crystal	space group	functional	remark	net moment per formula unit [μB]
orthorhombic CaMnO3 (calcium manganese oxide)	Pnma	revPBE	not the ground state	3.0
Ca3SiO4I2	P-1	r2SCAN	-	0.00
Ni15MnO16	Immm	r2SCAN+U	-	0.00
tetragonal BaNiO2	P4/nmm	r2SCAN+U	-	0.00
rhombohedral CuAlF6	R-3	PBEsol+D3(BJ)	-	2.0
triclinic LiBa5V4O15	P1	PBE+U	another spin order may be lower	1.0
YGdAl4	F-43m	PBEsol+SOC	-	7.49
hexagonal CeCu2Al3	P6/mmm	LDA+SOC	-	0.37
VPdSb2	P-3m1	r2SCAN+rVV10	-	0.00
orthorhombic MnB12CAs	Ima2	PBE	another spin order may be lower	4.00
orthorhombic Tl2Au4Se3	Pmmn	PBE	-	0.00
orthorhombic CuBiF4	Cmmm	r2SCAN	-	0.08
AlN	F-43m	r2SCAN+rVV10	-	0.00
Cu2HgTiS4	P-42m	r2SCAN	-	0.00
tetragonal RuNi2Pt2Pd	I-4m2	HSE06	doubtful: the cells may be in different spin or electronic states, so their differences needn't come from the stated change; another spin order may be lower	3.51
triclinic LiAu(IO3)4	P-1	r2SCAN	-	0.00
hexagonal Ti2TaCrC2	P6_3/mmc	PBEsol	another spin order may be lower	2.15
monoclinic La3Co2Ga3	C2/m	r2SCAN	-	0.00
Pt13Ag13B	R3	r2SCAN	-	0.00
tetragonal CuRhZrS4	P4_122	r2SCAN	-	0.00
AlNbO4	I41md	HSE06	-	0.00
monoclinic Ca2TaVO6	P2_1/c	PBE	-	0.00
monoclinic CdNiF4	P2/c	r2SCAN+U	-	0.00
monoclinic Cu2SiSe3	Cc	r2SCAN+rVV10	-	0.00